{"compound": "HgB₂F₆", "space_group": "C2/c, no. 15", "method": "r2SCAN+rVV10", "nearest neighbours (B–F) [Å]": 1.31, "nearest neighbours (Hg–Hg) [Å]": 3.24}
{"compound": "LaCoBN", "space_group": "P4/nmm, no. 129", "method": "HSEsol+SOC", "density of states within about 0.2 eV of the Fermi level [states/eV per atom]": 0.142}
{"compound": "Ba₅Sb₄", "space_group": "Cmce, no. 64", "method": "r2SCAN+rVV10", "shear modulus [GPa]": 15.7, "Young's modulus [GPa]": 40.3, "Poisson ratio": 0.29, "density [g/cm³]": 5.32, "hydrostatic bulk modulus [GPa]": 31.2, "universal anisotropy index": 0.89, "observed": "Ba5Sb4 (Gd5Si4 type, Pnma): density 5.37 g/cm³ (X-ray density, X-ray diffraction)"}
{"compound": "Nd₃Au₃Bi₄(110)", "space_group": "I-43d, no. 220", "system": "NdAu-terminated, with Bi beneath, from the bulk band edges", "method": "HSE", "remark": "4f levels left out", "surface ionization energy [eV]": 4.26}
{"compound": "junction between MgS₁₋ₓSeₓ (x = 0.8125) and Hg₀.₅Zn₀.₅Se₀.₆₈₇₅Te₀.₃₁₂₅ grown on InP(001)", "method": "HSE06 with spin–orbit coupling", "electron barrier from the first layer into the second [eV]": -1.41, "hole barrier from the first layer into the second [eV]": -1.63, "computed first layer's gap [eV]": 3.61, "computed second layer's gap [eV]": 0.570}
{"compound": "rock-salt strontium polonide", "method": "r2SCAN+rVV10 shifted to the HSE06 gap", "refractive index at long wavelengths": 2.53, "electronic permittivity": 6.40, "refractive index at 589 nm": 2.83, "onset of direct absorption at 1 per μm [eV]": 2.45, "computed onset above band gap [eV]": 0.24, "onset of direct absorption at 10 per μm [eV]": 2.87}
{"compound": "La₆RuAg₅", "space_group": "Cmmm, no. 65", "method": "r²SCAN", "remark": "metallic, and in good metals electrons carry most of the heat", "bulk over shear modulus": 4.66, "longitudinal sound speed [km/s]": 3.11, "transverse sound speed [km/s]": 1.27, "mean sound speed [km/s]": 1.44, "Debye temperature [K]": 143, "minimum lattice thermal conductivity [W/(m K)]": 0.35}
{"compound": "Sn₂N₂Se", "space_group": "P6₃/mmc, no. 194", "method": "GGA-PBEsol", "volume [Å³ per atom]": 15.8}
{"compound": "Ge₂H₁₂B₂N₂", "space_group": "P2₁/c, no. 14", "method": "HSE06+BSE", "binding energy of the lowest direct exciton [eV]": 0.905, "refractive index at 589 nm with excitons": 1.937}
{"compound": "zinc aluminate spinel", "space_group": "Fd-3m, no. 227", "system": "Zn interstitial", "method": "HSE", "remark": "further charges may be stable", "zero phonon line (hole capture at charge +1) [eV]": 5.34, "relaxation energy (hole capture at charge +1) [eV]": 1.28, "mean phonon energy (hole capture at charge +1) [meV]": 77, "lower bound on the Huang Rhys factor (hole capture at charge +1)": 16.6, "classical barrier to nonradiative capture (hole capture at charge +1) [eV]": 3.23, "emission peak if radiative (hole capture at charge +1) [eV]": 4.07}
{"compound": "Rh₄Co(110)", "space_group": "I4/m, no. 87", "system": "12.5 Å film", "method": "HISS", "remark": "doubtful", "work function [eV]": 4.25}
{"compound": "Ca₄AgGa", "space_group": "P4/mmm, no. 123", "method": "r²SCAN", "mean Bader basin volume (Ca) [Å³]": 19.9, "mean Bader basin volume (Ag) [Å³]": 55.2, "mean Bader basin volume (Ga) [Å³]": 48.4}